Formula, Method, Remark, Valence offset (film less substrate) [eV], Conduction offset (film less substrate) [eV], experimental value
LiTa3O8(010)/Sc2O3(100), r2SCAN+rVV10 with HSE06 band edges, -, -0.508, -1.29, -
AgSbF6(100)/BaSnO3(100), r2SCAN+rVV10 with HSE06 band edges, -, -0.137, 0.614, -
Cu2O(110)/LuNiSb(110), r2SCAN+rVV10 with HSE06 band edges, -, -1.42, 0.183, -
Cu2CdSnTe4(101)/cubic ZrO2(111), r2SCAN+rVV10 with HSE06 band edges, -, 3.61, -0.88, -
Si(110)/Gd2O3(110), r2SCAN+rVV10 with HSE06 band edges, 4f levels left out, 3.71, -0.56, "the interface of Si with Gd2O3: valence band offset 2.2 eV (Si's edge is the higher, film, XPS), conduction band offset 3.1 eV (in size, film, XPS)"
CsBr(110)/Cu2O(110), r2SCAN+rVV10 with HSE06 band edges, -, -2.35, 1.27, -
RuP2(001)/CuGaS2(101), r2SCAN+rVV10 with HSE06 band edges, -, 0.514, -0.624, -
AgScSe2(10-10)/Si(111), r2SCAN+rVV10 with HSE06 band edges, -, -0.471, -0.236, -
Fm-3m MgO(100) on I-42d CuBSe2(110), r2SCAN+rVV10 with HSE06 band edges, -, -1.06, 3.29, -
Pnma Na2S5(110) on Pm-3m RbGeI3(110), r2SCAN+rVV10 with HSE06 band edges, -, -0.44, 1.98, -
SrF2(110)/polar orthorhombic ZrO2(110), r2SCAN+rVV10 with HSE06 band edges, -, -2.83, 0.744, -
"CuInSe2(101)/ZnSnAs2(101), lattice match 2", HSE06, this method missed its lab check, -0.05, 0.03, -
LiO(0001)/InNbO4(010), r2SCAN+rVV10 with HSE06 band edges, -, 2.30, 1.80, -
BaPdS2(110)/InN(11-20), r2SCAN+rVV10 with HSE06 band edges, -, 0.24, 0.76, -